First-principles data

Calculations on a (100)-oriented RbSnCl<sub>3</sub> surface (P2<sub>1</sub>/m, No. 11) (slab thickness = 11.0 Å) with PBEsol+D3 yield a theoretical smallest direct gap of 3.448 eV.

Calculations on the (11-20) surface of HgAlSCl (P3m1) (5.4 Å film) with HISS+SOC yield a theoretical smallest direct gap of 3.674 eV.